1. CaPt2Sn2 (space group P4/nmm), 119Sn Mössbauer spectroscopy: r2SCAN meta-GGA average isomer shift relative to CaSnO3 or SnO2 1.62 mm/s
2. Y2NiSn3 (space group Cm), 119Sn Mössbauer spectroscopy: r2SCAN meta-GGA average isomer shift relative to CaSnO3 or SnO2 1.95 mm/s